First-principles data

Fe₂VSe₃ (P2₁/m); r2SCAN+rVV10; theoretical Eg (monolayer): 0.29 eV; theoretical monolayer direct band gap: 0.29 eV
Cs₃CuF₇ (P4/mbm); r2SCAN meta-GGA; V/N: 19.4 Å^3/atom